DFT results

We ran r2SCAN+U on Cu<sub>3</sub>GeSi<sub>2</sub>O<sub>9</sub> (P-1, no. 2) and found that its max. atomic moment is 0.71 μ_B, its magnetic polarization J is 0.00 T and its energy gain of the FM state over the most stable alternative spin configuration is -19 meV per magnetic atom.
When Mn<sub>9</sub>Te<sub>2</sub>Cl<sub>16</sub> (Pnnm, no. 58) is calculated with r2SCAN+rVV10, the max. atomic moment is 4.42 μ_B and the magnetic polarization J is 0.00 T.
We ran r2SCAN on La7Ti8O24 (R32) (remark: the magnetic order is undecided) and found that its max. atomic moment is 0.41 μ_B, its magnetic polarization J is 0.12 T, its abs(P(E<sub>F</sub>)) is 85 % and its energy gain of the FM state over the most stable alternative spin configuration is 1 meV per magnetic atom.
When MnPtSeO<sub>6</sub> (P-31c, no. 163) is calculated with r2SCAN+U, the max. atomic moment is 4.28 μ_B, the magnetic polarization J is 0.00 T and the energy gain of the FM state over the most stable alternative spin configuration is -8 meV per magnetic atom.
When RhVOF<sub>4</sub> (P-1, no. 2) is calculated with r2SCAN+U (remark: the magnetic order is undecided), the max. atomic moment is 1.54 μ_B, the magnetic polarization J is 0.27 T and the energy gain of the FM state over the most stable alternative spin configuration is 0.0 meV per magnetic atom.